DFT results

Q: What does MACE-MPA-0 (machine-learned potential) give for AlPO4 (P21)?
A: The unit cell volume is 196.4 Å³ and the number of formula units Z is 2.

Q: What does PET-OMAD-S (machine-learned potential) give for In9GaSnPb (Pmm2) (remark: doubtful: it relaxed to a cell whose proportions differ from the given one's by over 8%)?
A: The unit-cell volume (12 atoms) is 306.5 Å³.

Task: estimate the BEEF-vdW result for Cs2AuI (P4/mmm).
Answer: unit cell volume (Z = 1) 197.7 Å³

Task: estimate the PBEsol result for ZrTiN (Pmn21).
Answer: unit cell volume (Z = 2) 83.39 Å³ and volume per atom 13.90 Å³

Q: What does GFN1-xTB (tight binding) give for C6GeSi5 (P3m1)?
A: The volume of the conventional unit cell is 143.1 Å³ and the number of atoms in the cell is 12.

Task: estimate the r²SCAN result for AlGeS2 (R-3m).
Answer: volume of the conventional unit cell (hexagonal axes, Z = 3) 237.2 Å³

Q: What does PET-MAD-S 1.6 (machine-learned potential) give for AgCu2SbTe4 (I-42m)?
A: The volume of the unit cell is 475.3 Å³ and the number of formula units Z is 2.

Task: estimate the PET-MAD-S 1.6 (machine-learned potential) result for GaSc4Al2N7 (I4mm).
Answer: unit cell volume (28 atoms) 287.2 Å³

Task: estimate the PBEsol result for Nb4O5 (I4/m).
Answer: unit-cell volume 193.3 Å³ and number of atoms in the cell 18

Q: What does PBE give for CsAu3PCl (P3m1)?
A: The conventional cell volume (6 atoms) is 197.1 Å³.

Task: estimate the GFN1-xTB (tight binding) result for GeSi2 (P3m1).
Answer: unit cell volume 272.3 Å³ and number of formula units Z 4

Q: What does PET-OMat-S (machine-learned potential) give for Lu5Sn3 (P63/mcm)?
A: The cell volume V (16 atoms) is 424.6 Å³ and the volume per atom is 26.54 Å³.

Task: estimate the AM05 result for TaWMoRu (F-43m).
Answer: unit cell volume 245.8 Å³, number of formula units Z 4 and volume per atom 15.36 Å³

Q: What does WC give for K4Na2AsSb (P-6m2)?
A: The unit cell volume is 275.1 Å³ and the number of formula units Z is 1.

Task: estimate the r2SCAN+rVV10 result for Sr2InSnSe5 (Cmc21).
Answer: unit cell volume (36 atoms) 989.3 Å³

Task: estimate the PET-MAD-S 1.6 (machine-learned potential) result for ordered ZnS0.5Se0.25Te0.25 (R3m).
Answer: conventional cell volume (hexagonal axes) 539.6 Å³ and number of atoms in the cell 24

Q: What does PET-OMAD-S (machine-learned potential) give for potassium (Im-3m)?
A: The volume of the unit cell is 140.9 Å³, the number of atoms in the cell is 2 and the volume per atom is 70.47 Å³.

Task: estimate the r²SCAN result for Li4NbO4 (I4/m).
Answer: cell volume V (Z = 2) 190.3 Å³

Task: estimate the PBE+U result for Sr2FeSiO6 (Fm-3m).
Answer: volume of the unit cell 455.2 Å³ and number of formula units Z 4

Q: What does r²SCAN give for Ta3Re3N (Fd-3m)?
A: The unit cell volume (Z = 16) is 1653 Å³ and the volume per atom is 14.76 Å³.

Q: What does r2SCAN+rVV10 give for TaWS4 (Pmma)?
A: The unit cell volume (12 atoms) is 226.1 Å³.

Task: estimate the r2SCAN+rVV10 result for fluorine (Cmce).
Answer: cell volume V (8 atoms) 104.4 Å³

Q: What does HSE06 give for NbNiGa (F-43m)?
A: The cell volume V (12 atoms) is 184.8 Å³.

Q: What does SevenNet-0+D3(BJ) (machine-learned potential) give for MgZn3Hf4N8 (C2)?
A: The unit cell volume is 439.8 Å³ and the number of formula units Z is 2.